Compound & Space group & Functional & Result \\
\hline
Hf3Nb3C2N4 & C2/m & DFT (r2SCAN) & unit cell volume 272.4 Å³; number of atoms in the cell 24; volume per atom 11.35 Å³ \\
Zn4MgS5 & I-4m2 & DFT (PBE) & unit-cell volume 414.7 Å³; number of atoms in the cell 20 \\
PaLuO4 & R-3m & DFT (r2SCAN) & cell volume V (hexagonal axes, Z = 3) 228.1 Å³; volume per atom 12.67 Å³ \\
Sr2PoS & P4/mmm & DFT (r2SCAN) & unit cell volume 137.2 Å³; number of formula units Z 1 \\
CeNaPo2 & R-3m & r²SCAN+rVV10 & volume of the unit cell (hexagonal axes) 428.6 Å³; number of atoms in the cell 12; volume per atom 35.72 Å³ \\
ZnLa2BaS5 & I4/mcm & PET-OMat-S (machine-learned potential) & conventional cell volume 885.0 Å³; number of formula units Z 4 \\
VMn3 & Immm & DFT (r2SCAN) & unit cell volume (8 atoms) 113.8 Å³ \\
LaCoO3 & Pnma & r²SCAN+U & unit cell volume (Z = 4) 238.6 Å³ \\